Calculated properties

| formula | symmetry | method | result |
|---|---|---|---|
| Cs4NiO5 | P-1 | r2SCAN+U | unit cell volume (20 atoms) 497.2 Å³ |
| BeAc2BaS5 | I4/mcm, #140 | r²SCAN | unit cell volume (36 atoms) 886.7 Å³; volume per atom 24.63 Å³ |
| V2S5 | Pmmn, #59 | HSE06+D3(BJ) | unit cell volume 328.2 Å³; number of atoms in the cell 14 |
| Al2K2SO3 | R-3m, #166 | GGA-PBE | unit cell volume (hexagonal axes, Z = 3) 486.5 Å³ |
| ordered ZnS0.25Se0.75 | Amm2, #38 | Stillinger-Weber (force field) | unit cell volume (16 atoms) 353.1 Å³ |
| GaLiO2 | Pna2_1, #33 | r2SCAN+rVV10 | unit cell volume (Z = 4) 169.8 Å³ |
| AlSr2O3F | P4/nmm, #129 | r2SCAN+rVV10 | unit cell volume 181.3 Å³; number of atoms in the cell 14; volume per atom 12.95 Å³ |
| vacancy-ordered double perovskite PtCs2Cl6 | Fm-3m, #225 | r2SCAN+rVV10 | unit cell volume (Z = 4) 1041 Å³; volume per atom 28.93 Å³ |